* monoclinic NaTlRhMo2O3(PO4)3 in P2_1/m, monoclinic: r²SCANh volume of the unit cell 598.9 Å³, number of atoms in the cell 46, volume per atom 13.02 Å³
* hexagonal mercury sulfide (HgS) in P6_3mc, hexagonal: DFT-PBEsol volume of the conventional unit cell 306.2 Å³, number of formula units Z 6, volume per atom 25.52 Å³
* rhombohedral K4Co7Pb2 in R-3m, rhombohedral: DFT-PBE volume of the unit cell (hexagonal axes) 1009 Å³, number of formula units Z 3
* ZrSnS2Se2 in P2/m: rev-vdW-DF2 unit cell volume 148.7 Å³, number of atoms in the cell 6, volume per atom 24.79 Å³
* orthorhombic Ta2WSiC in Cmcm, orthorhombic: DFT (r2SCAN) unit cell volume 276.0 Å³, number of formula units Z 4
* tetragonal RuFe4B2Si in I4/mcm, tetragonal: DFT-PBE conventional cell volume (Z = 4) 326.7 Å³
* NiCrS2 in R3m: DFT (r2SCAN) unit cell volume (hexagonal axes) 187.2 Å³, number of formula units Z 3
* Al3InN4 in P-43m: DFT-PBEsol cell volume (8 atoms) 92.66 Å³, volume per atom 11.58 Å³
* hexagonal YAuGa in P6_3/mmc, hexagonal: DFT (r2SCAN) cell volume V (6 atoms) 124.9 Å³
* orthorhombic AgInSeTe in I2_12_12_1, orthorhombic: DFT (r2SCAN) cell volume 495.5 Å³, number of formula units Z 4
* monoclinic Ba2PmAg5S6 in C2/m, monoclinic: DFT (r2SCAN) conventional cell volume 661.4 Å³, number of formula units Z 2, volume per atom 23.62 Å³
* monoclinic Cd2Si2PAs3 in C2, monoclinic: HISS+SOC unit cell volume (16 atoms) 366.1 Å³
* Sc3FeC4 in Immm: DFT (r2SCAN) unit cell volume 178.9 Å³, number of atoms in the cell 16, volume per atom 11.18 Å³
* MnGaCr4S8 in F-43m: DFT (r2SCAN) cell volume (Z = 4) 1018 Å³
* trigonal copper(I) hexafluoroantimonate (CuSbF6) in P-3m1, trigonal: SevenNet-0 (machine-learned potential) unit cell volume 433.2 Å³, number of atoms in the cell 24
* cubic W3Mo in Pm-3m, cubic: EAM (force field) unit cell volume 69.80 Å³, number of formula units Z 1
* orthorhombic copper germanium sulfide (Cu2GeS3) in Imm2, orthorhombic: DFT (r2SCAN) unit cell volume 220.7 Å³, number of formula units Z 2
* orthorhombic TiPtAu2 in Cmcm, orthorhombic: SOGGA11 cell volume V 260.9 Å³, number of atoms in the cell 16, volume per atom 16.31 Å³
* Ag2CdSiTe4 in Ama2: PET-OMat-S (machine-learned potential) cell volume (Z = 4) 1052 Å³
* rocksalt tin telluride in Fm-3m, cubic: DFT (r2SCAN) conventional cell volume 258.6 Å³, number of atoms in the cell 8, volume per atom 32.32 Å³
* rock-salt YS in Fm-3m: PET-OMAD-S (machine-learned potential) unit cell volume 162.6 Å³, number of formula units Z 4, volume per atom 20.32 Å³
* Be4Te3Se in Amm2: PET-MAD-S 1.6 (machine-learned potential) cell volume V 355.9 Å³, number of atoms in the cell 16, volume per atom 22.25 Å³
* InNbO4 in P-4m2: AM05 unit cell volume (6 atoms) 67.15 Å³, volume per atom 11.19 Å³
* orthorhombic GeSb2S2Te2 in Imm2, orthorhombic: DFT (r2SCAN) cell volume V 402.5 Å³, number of formula units Z 2, volume per atom 28.75 Å³